Simulation summary

Formula  Symmetry  Theory  Result
tetragonal Hf<sub>2</sub>IrCuGe<sub>2</sub>  I-42d, #122  hybrid DFT (HSE06)  conventional cell volume 436.8 Å³; number of atoms in the cell 24
FePtPdNi  P2/m  DFT (PBEsol)  conventional cell volume (4 atoms) 52.53 Å³
PtCu3  Cmmm  optPBE-vdW  cell volume (8 atoms) 106.0 Å³; volume per atom 13.26 Å³
AlFeCo2  P4/mmm  SevenNet-0 (machine-learned potential)  unit-cell volume 47.60 Å³; number of formula units Z 1; volume per atom 11.90 Å³